DFT results

With r2SCAN+rVV10, we obtain for Sb2O3 [C2/m] a DOS effective mass m*_DOS (holes) of 0.53 m_e, a Nv at 300 K of 9.7e+18 cm⁻³ and an energy separation ΔE to the next valence band of 2.04 eV.

With r2SCAN+rVV10 with HSE06 band edges, we obtain for interstitial Si in SiSe2 [I-42d] (in the growth that favours it most) an E_form at the VBM (q = -2) of 7.09 eV and an E_form at the VBM (q = -3) of 11.02 eV.

Calculations on Ca2Ag2In3 [C2/m, #12] with r2SCAN yield a bulk modulus B of 53 GPa.

Calculations on AgS3Br [P-1, #2] with r2SCAN+rVV10 shifted to the HSE06 gap yield a calculated absorption onset relative to the band gap of 0.51 eV, a direct-transition absorption onset at α = 10 × 10⁴ cm⁻¹ of 3.66 eV, a direct contribution to the absorption coefficient at 589 nm of 0.00 per μm and an ideal PCE at 0.5 μm absorber thickness (direct transitions only) of 3.9 %.